| formula | space group | theory | result |
|---|---|---|---|
| delafossite AgFeO2 | R-3m | r²SCAN+U | root-mean-square displacement of Ag along one axis at 298 K 0.096 Å; root-mean-square displacement of Fe along one axis at 298 K 0.074 Å; root-mean-square displacement of O along one axis at 298 K 0.078 Å |
| K$_{3}$Ho(PO$_{4}$)$_{2}$ | P2$_{1}$/m, no. 11 | r²SCAN | root-mean-square displacement of K along one axis at 298 K 0.112 Å; root-mean-square displacement of Ho along one axis at 298 K 0.076 Å; root-mean-square displacement of P along one axis at 298 K 0.073 Å; root-mean-square displacement of O along one axis at 298 K 0.104 Å |